DFT results

Within r2SCAN meta-GGA, Mg<sub>14</sub>ZrGa [No. 38] is found to have an energy above hull of 76 meV/atom, a cohesive energy of 2.04 eV/atom, a states at Fermi level of 0.46 per eV per atom, an unenhanced Sommerfeld coefficient of 17.3 mJ/(mol K²) and a density of 2.38 g/cm³.
CaScTiIr<sub>2</sub> [No. 119] was studied in r2SCAN meta-GGA, where its energy above hull equals 79 meV/atom, its cohesive energy equals 5.77 eV/atom, its states at Fermi level equals 0.53 per eV per atom, its unenhanced Sommerfeld coefficient equals 6.20 mJ/(mol K²), its density equals 8.44 g/cm³ and its formation energy with spin-orbit coupling equals -0.751 eV/atom.
DyMg<sub>3</sub> [No. 225] was studied in r2SCAN meta-GGA, where its energy above hull equals 0.0 meV/atom, its states at Fermi level equals 0.46 per eV per atom, its unenhanced Sommerfeld coefficient equals 4.28 mJ/(mol K²) and its density equals 4.04 g/cm³.
a-Fe<sub>72</sub>Co<sub>18</sub>B<sub>10</sub> (at.%) was studied in r2SCAN meta-GGA (remark: a learned potential made the glass), where its vibrational entropy at 300 K equals 3.28 k_B per atom and its zero-point energy equals 42.7 meV/atom.
MgHfPtZn [No. 216] was studied in r2SCAN meta-GGA, where its energy above hull equals 26 meV/atom, its cohesive energy equals 4.49 eV/atom, its states at Fermi level equals 0.48 per eV per atom, its unenhanced Sommerfeld coefficient equals 4.56 mJ/(mol K²), its density equals 11.4 g/cm³ and its formation energy with spin-orbit coupling equals -0.679 eV/atom.
Within DFT (PBEsol), CaMgTl<sub>2</sub> [No. 225] (remark: doubtful: the k-mesh, or the interpolation on it, may be too coarse) is found to have a mean linear thermal expansion coefficient at 300 K of 23.89 10⁻⁶/K, a mean Grüneisen parameter at 300 K of 1.804, a heat capacity at constant pressure at 300 K of 100.96 J/(mol K) and an entropy at 298.15 K of 186.64 J/(mol K).
Within DFT (PBEsol), δ-tungsten mononitride (WN) is found to have a mean linear thermal expansion coefficient at 300 K of 8.043 10⁻⁶/K, a mean Grüneisen parameter at 300 K of 2.834, a heat capacity at constant pressure at 300 K of 42.80 J/(mol K) and an entropy at 298.15 K of 48.36 J/(mol K).
Within r2SCAN+rVV10, Hg<sub>2</sub>GaCl [No. 11] is found to have an energy above hull of 111 meV/atom, a cohesive energy of 1.82 eV/atom, a states at Fermi level of 0.11 per eV per atom, an unenhanced Sommerfeld coefficient of 1.08 mJ/(mol K²), a density of 8.36 g/cm³ and a formation energy with spin-orbit coupling of -0.352 eV/atom.
La<sub>2</sub>FeNiGe<sub>4</sub> [No. 38] was studied in r2SCAN meta-GGA, where its energy above hull equals 34 meV/atom, its cohesive energy equals 4.76 eV/atom, its states at Fermi level equals 0.39 per eV per atom, its unenhanced Sommerfeld coefficient equals 7.28 mJ/(mol K²) and its density equals 7.15 g/cm³.
Within r2SCAN meta-GGA, barium cuprate (BaCuO<sub>2</sub>) [No. 63] is found to have a vibrational entropy (50 K) of 10.0 J/(mol K), a vibrational entropy (100 K) of 32.8 J/(mol K), a vibrational entropy (200 K) of 75.2 J/(mol K), a vibrational entropy (298 K) of 107.2 J/(mol K), a vibrational entropy (600 K) of 171.6 J/(mol K) and a vibrational entropy (1000 K) of 221.2 J/(mol K).
Within PBEsol+DMFT, a MgNi<sub>2</sub>In(10-10) slab [No. 194] (3.7 Å thick film) is found to have an electronic heat capacity coefficient γ of 14.012 mJ/(mol K²).
Within r2SCAN meta-GGA, Ru<sub>2</sub>Zn<sub>3</sub> [No. 213] is found to have an energy above hull of 20 meV/atom, a cohesive energy of 3.52 eV/atom, a states at Fermi level of 0.39 per eV per atom, an unenhanced Sommerfeld coefficient of 4.65 mJ/(mol K²) and a density of 9.33 g/cm³.